First-principles data

According to r2SCAN, rhombohedral Ti4NbC3N2 (R-3m) has an interband imaginary permittivity ε″ at 3 eV of 9.1 and an interband imaginary permittivity ε″ at 5 eV of 11.

According to r2SCAN, hexagonal Zr2Fe12P7 (P-6) has an interband imaginary permittivity ε″ at 3 eV of 17 and an interband imaginary permittivity ε″ at 5 eV of 9.6.